DFT results

In1 Mo1 Nb1 O7 (space group #11) was studied in r²SCAN+rVV10, where its unit cell volume (Z = 2) equals 254.0 Å³. Mn1 O24 P6 W3 (space group #146) was studied in r²SCAN+U, where its unit cell volume (hexagonal axes, 102 atoms) equals 1411 Å³. Within hybrid DFT (HSE06), Cu3Ni2 (space group C2/m) is found to have a unit cell volume of 113.4 Å³ and a number of atoms in the cell of 10. Within DFT (r2SCAN), Ba2 O6 Pu1 Sc1 (space group #225) is found to have a unit cell volume of 607.6 Å³, a number of formula units Z of 4 and a volume per atom of 15.19 Å³. TaZrN2 (space group P-6) was studied in PET-OMAD-S (machine-learned potential), where its unit cell volume equals 142.2 Å³, its number of formula units Z equals 3 and its volume per atom equals 11.85 Å³. ThFe4Co (space group P-6m2) was studied in DFT (r2SCAN), where its unit cell volume (6 atoms) equals 90.90 Å³. Within rigid-ion Morse (force field), Ge1 O6 Si2 (space group #5) is found to have a unit cell volume (18 atoms) of 247.4 Å³. Within DFT (PBE), RuIr2VO8 (space group Cmm2) is found to have a unit cell volume (24 atoms) of 254.6 Å³. CuAuNiSn2 (space group P3m1) was studied in SG4, where its unit cell volume (5 atoms) equals 86.19 Å³ and its volume per atom equals 17.24 Å³. Within DFT (r2SCAN), Heusler LiAg2In (space group Fm-3m) is found to have a unit cell volume (16 atoms) of 283.8 Å³. anti-CdCl2-type Cs2O (space group R-3m) was studied in SCAN, where its unit cell volume (hexagonal axes) equals 305.3 Å³ and its number of atoms in the cell equals 9. Ga4 Ir5 Y2 (space group #69) was studied in DFT (r2SCAN), where its unit cell volume equals 791.1 Å³ and its number of atoms in the cell equals 44. Within DFT (r2SCAN), Ca2 Cu1 Fe1 O3 Se1 (space group #129) is found to have a unit cell volume (16 atoms) of 225.6 Å³. Within DFT (r2SCAN), Ge2 Mn1 Nd1 Ni1 (space group #66) is found to have a unit cell volume (Z = 4) of 354.0 Å³. Within PET-MAD-S 1.6 (machine-learned potential), Al2 Rh1 Ru1 (space group #123) is found to have a unit cell volume of 52.98 Å³ and a number of atoms in the cell of 4. HfSi2C3 (space group Imm2) was studied in PET-OMAD-S (machine-learned potential), where its unit cell volume equals 144.8 Å³ and its number of atoms in the cell equals 12.